DFT results

ZrTi2C (space group P6_3/mmc, No. 194); PET-OMAD-S (machine-learned potential); cell volume V (Z = 2) 121.8 Å³
MgCdPtO4 (space group Imma, No. 74); SevenNet-l3i5 (machine-learned potential); cell volume V 354.9 Å³; number of formula units Z 4
zinc antimonite (space group Pbcn, No. 60); r2SCAN+D4; unit cell volume (28 atoms) 427.8 Å³
Co7Al (space group Fm-3m, No. 225); PBEsol; unit cell volume (Z = 4) 340.3 Å³
cubic hafnium oxide (space group Fm-3m, No. 225); PET-OMAD-S (machine-learned potential); unit cell volume 127.0 Å³; number of atoms in the cell 12
TlBa2TaO6 (space group I4/m, No. 87); r2SCAN; unit cell volume 299.2 Å³; number of formula units Z 2; volume per atom 14.96 Å³
Ba3PN (space group Pm-3m, No. 221); r2SCAN+rVV10; volume of the unit cell 153.2 Å³; number of formula units Z 1; volume per atom 30.63 Å³
Janus SnSSe; LDA; cell volume V (Z = 1) 68.95 Å³
SmAgSb2 (space group P4/nmm, No. 129); r2SCAN; conventional cell volume (Z = 2) 202.6 Å³; volume per atom 25.32 Å³
CaNiF6 (space group R-3, No. 148); r2SCAN; cell volume (hexagonal axes) 307.2 Å³; number of atoms in the cell 24; volume per atom 12.80 Å³
Li3U3Sb4 (space group I-43d, No. 220); r2SCAN; volume of the unit cell (Z = 4) 960.8 Å³
MnCoNi (space group I4mm, No. 107); PBEsol (remark: doubtful); volume of the unit cell 60.80 Å³; number of formula units Z 2